1. HfSnGe₂O₇ (C2, No. 5), Mössbauer hyperfine parameters of 119Sn: r2SCAN isomer shift at Sn nuclei (CaSnO₃ or SnO₂ standard) 4.13 mm/s, Sn Mössbauer ΔEQ -1.38 mm/s, electric field gradient (EFG) Vzz at tin nuclei 15.6 ×10²¹ V/m², electric field gradient asymmetry η at the tin nucleus 0.64
2. Zr6In5Sn (Immm), 119Sn Mössbauer spectrum: r2SCAN isomer shift at Sn nuclei (CaSnO₃ or SnO₂ standard) 1.71 mm/s, Sn Mössbauer ΔEQ 1.38 mm/s, electric field gradient (EFG) Vzz at tin nuclei -16.6 ×10²¹ V/m², electric field gradient asymmetry η at the tin nucleus 0.10